DFT results

Q: What does MACE-MPA-0+D3(BJ) (machine-learned potential) give for In2GaAlO6 (space group P-6m2, no. 187)?
A: The cell volume V (10 atoms) is 114.2 Å³.

Q: What does r2SCAN give for Pu3PbH (space group Pm-3m, no. 221)?
A: The cell volume V (Z = 1) is 116.2 Å³ and the volume per atom is 23.23 Å³.

Q: What does SevenNet-0 (machine-learned potential) give for NaCl-type cadmium selenide?
A: The cell volume V (8 atoms) is 190.7 Å³ and the volume per atom is 23.84 Å³.

Q: What does r2SCAN+rVV10 give for ZnGaON (space group Pmc21)?
A: The cell volume V is 92.72 Å³ and the number of formula units Z is 2.